Simulation summary

According to rVV10, carbon diselenide [Pa-3, cubic] has a volume of the unit cell (12 atoms) of 347.0 Å³ and a volume per atom of 28.92 Å³.
At the revPBE level, ordered Sn0.25Si0.25Ge0.5 [P-4m2, tetragonal] shows a cell volume V (4 atoms) of 104.8 Å³.
According to PBEsol, Li2Mn3GaO8 [R-3m] has a cell volume (hexagonal axes, Z = 3) of 402.1 Å³ and a volume per atom of 9.575 Å³.
According to r2SCAN, AlInO5Sr2 [P-1, triclinic] has a unit cell volume (36 atoms) of 506.2 Å³ and a volume per atom of 14.06 Å³.
At the SevenNet-0 (machine-learned potential) level, CsF6Tc [Fm-3m, cubic] shows a conventional cell volume of 953.4 Å³ and a number of formula units Z of 4.
At the PBEsol level, Ca2O6SnTi [P4mm, tetragonal] shows a unit cell volume (Z = 1) of 125.0 Å³ and a volume per atom of 12.50 Å³.
According to r²SCAN+rVV10, LiIn2NbO6 [R3] has a unit-cell volume (hexagonal axes, 30 atoms) of 354.6 Å³.
According to optB88-vdW, gallium arsenide has a unit cell volume (Z = 4) of 189.2 Å³.
According to HSE06, KScSeTe [R3m, rhombohedral] has a volume of the conventional unit cell (hexagonal axes, 12 atoms) of 351.0 Å³ and a volume per atom of 29.25 Å³.
At the r²SCAN+rVV10 level, AlY3Zn2 [P-3m1, trigonal] shows a cell volume V (Z = 2) of 272.9 Å³.
At the BLYP level, Fe2Hf3Ni [P4/mmm, tetragonal] shows a cell volume V of 97.20 Å³ and a number of atoms in the cell of 6.
At the r2SCAN level, Mg2N3Re [C2/m, monoclinic] shows a unit-cell volume (24 atoms) of 237.8 Å³.
According to r²SCAN+rVV10, BeClY [P-3m1, trigonal] has a cell volume of 127.9 Å³, a number of atoms in the cell of 6 and a volume per atom of 21.32 Å³.
At the PBEsol level, tantalum dioxide [P21/c, monoclinic] shows a unit cell volume (Z = 4) of 138.2 Å³.
According to r2SCAN, Nb2S3 [P21/m, monoclinic] has a unit cell volume of 182.1 Å³ and a number of atoms in the cell of 10.
At the r2SCAN level, Cd2CsP2Rb [P4mm, tetragonal] shows a unit-cell volume (6 atoms) of 174.3 Å³ and a volume per atom of 29.04 Å³.
According to HSE06+D3(BJ), Ti3TeSe5 [P31m] has a cell volume of 189.7 Å³ and a number of formula units Z of 1.
At the r²SCAN+rVV10 level, (C6H10N2)Br2 [P-1, triclinic] shows a unit cell volume (20 atoms) of 208.6 Å³ and a volume per atom of 10.43 Å³.
According to r2SCAN, O2RbTl [R-3m, rhombohedral] has a unit cell volume (hexagonal axes, 12 atoms) of 203.3 Å³.
According to r²SCAN+rVV10, C5N10Na12 [C2/m, monoclinic] has a unit cell volume (Z = 2) of 760.9 Å³.
At the PBEsol level, TiV2 [P63/mmc] shows a volume of the unit cell (12 atoms) of 171.8 Å³.
According to PBEsol, AsCsNaRb [P63mc, hexagonal] has a unit-cell volume of 296.0 Å³ and a number of formula units Z of 2.
According to PBE, AlAs2In2Sb [Imm2, orthorhombic] has a unit cell volume (Z = 2) of 355.5 Å³.
At the rigid-ion Morse (force field) level, Ba2SnTiO6 [Amm2] (remark: doubtful) shows a cell volume (Z = 2) of 268.8 Å³ and a volume per atom of 13.44 Å³.